Calculated properties

r²SCAN predicts that bismuth orthoborate in P21/c (at 600 K) has a κL of 1.3 W/m-K, a lattice thermal conductivity κ_pure of isotopically pure material of 1.3 W/m-K, a lattice thermal conductivity κL for 100 nm grains of 1.2 W/m-K, a lattice thermal diffusivity αL of 0.48 mm²/s, a volumetric specific heat at constant volume of 2.72 MJ/(m³ K) and a heat-capacity-weighted anharmonic phonon linewidth as a percentage of frequency of 7.5.
r²SCAN+U predicts that Cr2VO5 in I41/amd (at 300 K) has a κL of 15 W/m-K, a lattice thermal conductivity κ_pure of isotopically pure material of 15 W/m-K, a lattice thermal conductivity κL for 100 nm grains of 10 W/m-K, a lattice thermal diffusivity αL of 6.1 mm²/s, a volumetric specific heat at constant volume of 2.53 MJ/(m³ K) and a heat-capacity-weighted anharmonic phonon linewidth as a percentage of frequency of 1.4.
r²SCAN predicts that CaPt(BO3)2 in R-3 (at 300 K) has a κ_lat (a axis) of 18 W/m-K, a κph ∥ b of 18 W/m-K and a κL,c of 7.7 W/m-K.
r²SCAN predicts that Rb2Sn(IO3)6 in R-3 (at 300 K) has a κ_lat (a axis) of 1.2 W/m-K, a κph ∥ b of 1.2 W/m-K and a κL,c of 1.3 W/m-K.